## orthorhombic ZrTiNb2Si8 (space group C222)
GGA-PBEsol results
volume of the conventional unit cell: 351.4 Å³
number of formula units Z: 2

## Ti3InN4 (space group Pm-3m)
GFN1-xTB (tight binding) results
unit cell volume: 68.30 Å³
number of formula units Z: 1
volume per atom: 8.538 Å³

## orthorhombic Nb2S3Te (space group Imm2)
DFT-LDA results
cell volume: 493.3 Å³
number of formula units Z: 4

## orthorhombic Ag5Sn (space group Amm2)
GGA-PBEsol results
unit-cell volume (Z = 2): 213.1 Å³